DFT results

formula  symmetry  method  electron mass (at 23° from [1−11]) [m_e]  electron mass (at 7° from [10−1]) [m_e]  electron mass (at 18° from the normal to the ac plane) [m_e]
CdAl2B28  P1  DFT-r2SCAN  0.57  0.72  1.8